DFT results

Compound & Symmetry & Case & Functional & Remark & Result \\
\hline
(010) K$_{2}$NaAlP$_{2}$ surface & Ibam & top layer K, then P, from the bulk band edges & r2SCAN+rVV10 & - & surface electron affinity (EA) -0.1 eV \\
BaGe$_{4}$O$_{9}$ & P321 & Ba 3d5/2 core electrons & HSE06 hybrid DFT & - & core-level binding energy referenced to the VBM 773.20 eV \\
Ba(PF$_{6}$)F & P$\bar{1}$ & K$_{Ba}$ defect & r2SCAN with HSE06 band edges & further charges may be stable & transition level ε(0/−) measured from the VBM 2.80 eV; transition level ε(0/−) measured down from the CBM 5.89 eV \\
Sr2MgPt4Ge3 & P-4m2 & - & r2SCAN meta-GGA & - & V$_{zz}$ at the Sr nucleus 1.99 ×10²¹ V/m²; η$_{Q}$(Sr) 0.52; modulus of the strontium nuclear quadrupole coupling e²Qq/h 14.7 MHz; highest pure quadrupole resonance frequency of strontium 2.40 MHz; V$_{zz}$ at the Mg nucleus 0.69 ×10²¹ V/m²; η$_{Q}$(Mg) 0.00 \\
Sc$_{2}$TaC$_{2}$ & C2/c & biaxially strained by -3% in the (001) plane & r2SCAN meta-GGA & - & lattice constant a 5.418 Å; b 9.480 Å; length of lattice vector c 5.651 Å; density 7.059 g cm⁻³; avg. NN distance r$_{NN}$ 2.159 Å; shortest C–neighbor distance in the first coordination shell 2.074 Å \\
Y$_{8}$C$_{3}$O & R$\bar{3}$m & - & r2SCAN+rVV10 & - & vertical distance between the top and bottom atoms of a layer 2.78 Å; strain ε of the layer when freed from the bulk -1.2 %; bulk layer spacing d 5.98 Å; shortest interlayer contact 3.85 Å \\
La5Ni6Ga11 & Cmmm & - & r2SCAN meta-GGA & - & V/N 18 Å^3/atom \\
K4Au2IBr & P2/m & - & r2SCAN+rVV10 & - & average Bader volume of K 22.1 Å^3; average Bader volume of Au 51.8 Å^3; average Bader volume of I 58.0 Å^3; average Bader volume of Br 48.9 Å^3 \\